Computed values

When a tin dopant on a phosphorus site in MgBeSi2P4 in I-4 is calculated with the study of a defect (r2SCAN, against HSE06's band edges), the defect's formation energy in mid-gap, under the growth that favours it is 2.01 eV and the defect's formation energy in mid-gap on its cheapest site, under the growth that favours it is 2.01 eV.

We ran the study of a defect (r2SCAN, against HSE06's band edges) on As on Se's site in Cu3PSe4 in Pmn21 and found that its defect's formation energy in mid-gap, under the growth that favours it is 0.87 eV.

We ran the study of a defect (r2SCAN, against HSE06's band edges) on interstitial selenium in SnNbO4 in Cm and found that its defect's formation energy in mid-gap, under the growth that favours it is 2.51 eV and its interstitial's formation energy in mid-gap, from its element is 2.11 eV.

We ran the study of a defect (r2SCAN+rVV10, against HSE06's band edges, with one trapped carrier's self-interaction removed) on a gallium dopant on a germanium site in GeSeCl2 in Pnna and found that its defect's formation energy in mid-gap, under the growth that favours it is 0.43 eV.